Calculated properties

When a Cu interstitial defect in a-W₀.₂₅O₀.₇₅ (mean value for the sites sampled) is calculated with HSE (remark: this method missed its lab check; a learned potential made the glass; only 3 of 6 sites gave a value), the vertical charge transition level above the VBM, charge +3 to +2 is 2.18 eV and the E_CBM − ε_vert(+3→+2) is 1.59 eV.